Simulation summary

* BiMn3(BO3)4 [C2]: HSE maximum absolute local magnetic moment on Mn (atomic-sphere integration) 3.34 μ_B
* rhombohedral Ag<sub>4</sub>Bi<sub>3</sub>InS<sub>8</sub> [R-3m], p-type transport: r²SCAN + SOC (remark: The undoped crystal's own electrons and holes change the coefficient by 10 μV/K or more up to 10²⁰ per cm³ at 300 K, up to 10²¹ at 600 K and up to 10²¹ at 900 K, and the second set's often at heavier doping and lower temperature too. Those values hang on the overlap, and on giving electrons and holes the same relaxation time. r2SCAN can close a real gap. HSE06 gives these bands a gap of 0.06 eV) peak τ-scaled power factor σS²/τ at 300 K 27 ×10¹⁰ W/(m K² s), peak τ-scaled power factor σS²/τ at 600 K 60 ×10¹⁰ W/(m K² s), peak τ-scaled power factor σS²/τ at 900 K 89 ×10¹⁰ W/(m K² s)